First-principles data

DFT-r2SCAN run on Li2BeSiSe4 (#7) finished: D_calc = 3.60 g/cm3, decomposition energy (negative if stable) = -3 meV per atom, cohesive energy (E_coh) = 3.72 eV per atom
r²SCAN+rVV10 run on tetragonal BaS3(001)/cubic KBr(100) stack finished: interfacial work of separation = 0.19 J/m^2, smallest cross-interface atomic separation = 3.28 Å, interface dipole (ID) = 0.15 eV